DFT results

Task: estimate the r²SCAN+U result for Mn2VF8 in I-42m.
Answer: effective mass of electrons 4.40 mₑ

Q: What does DFT-r2SCAN give for AlGeF5 in Immm?
A: The effective mass of electrons is 0.98 mₑ.

Task: estimate the WC result for K3RbCdP2 in R3m.
Answer: effective mass of electrons 0.27 mₑ

Task: estimate the r²SCAN+rVV10 result for CsAgAl2Br8 in P-3.
Answer: effective mass of electrons 0.38 mₑ

Q: What does r²SCAN+rVV10 give for Na3PaPu3Te8 in R-3m?
A: The effective mass of electrons is 31.00 mₑ.

Q: What does DFT-r2SCAN give for Na2CuCl4 in C2/m?
A: The effective mass of electrons is 22.00 mₑ.

Q: What does DFT-r2SCAN give for Li2CeHgSe4 in P2/m?
A: The effective mass of electrons is 40.00 mₑ.

Task: estimate the DFT-r2SCAN result for Li2Np2VS6 in C2/m.
Answer: effective mass of electrons 10.00 mₑ